Task: estimate the BLYP result for AsSeI in P2_1/c, #14 (remark: it relaxed far from the starting structure).
Answer: formation enthalpy -0.16 eV/atom

Task: estimate the r²SCAN result for CsCd2 in Imma, #74.
Answer: color coordinate L* 75, CIELAB a* 0.00, b* -7 and C* value in CIELAB color space 7